GW (G0W0@r2SCAN) gives NbOI3 [#5] a theoretical bandgap of 2.0 eV.
r2SCAN meta-GGA predicts that Y4ZnSb [#216] has a Vzz(Zn) of 5.78 ×10²¹ V/m², a (Vxx − Vyy)/Vzz at the Zn site of 0.00, an absolute value of the nuclear quadrupole coupling constant of zinc of 17.1 MHz, a maximum zinc nuclear quadrupole resonance (NQR) frequency of 5.12 MHz, a Vzz(Sb) of -12.4 ×10²¹ V/m² and a (Vxx − Vyy)/Vzz at the Sb site of 0.00.
r2SCAN meta-GGA predicts that Ti3V [Fm-3m] has an unscreened Drude plasma energy of 3.96 eV, a lowest volume plasmon energy Ep of 9.06 eV, a solar absorptance at zero transmittance of 46 %, a luminous transmittance of a 10 nm thick film of 31 % and a mean imaginary part of the interband dielectric function from 800 to 2500 nm of 31.
r2SCAN+rVV10 gives indium antimonide (100) [F-43m]/boron phosphate (100) [I-4] a work of separation (WoS) of 0.202 J/m², a minimum interfacial distance of 2.68 Å and a dipole potential step across the interface of 0.530 eV.
PET-OMat-S (machine-learned potential) gives BaCu2BiSb [#59] a bulk elastic modulus of 52 GPa.
r2SCAN meta-GGA predicts that Ni2GaSi [#123] has a n(Ni 3d) per atom summed over filled states of 8.9, a DOS-weighted average of E − EF over occupied Ni 3d states of -2.81 eV, a n(Ga 4s) per atom summed over filled states of 1.0, a DOS-weighted average of E − EF over occupied Ga 4s states of -8.24 eV, a n(Ga 4p) per atom summed over filled states of 2.5 and a DOS-weighted average of E − EF over occupied Ga 4p states of -5.01 eV.
HSE06 hybrid DFT predicts that Tl2IrBr2F4 [#12] has a max. abs. magnetic moment per Ir atom (within atomic spheres) of 0.54 μ_B.
optB88-vdW predicts that neutral v_S in NiPS [#29] (24-atom cell, from the pure elements) (remark: doubtful: it includes the strain energy of another functional's geometry) has a ΔEf of 2.2 eV.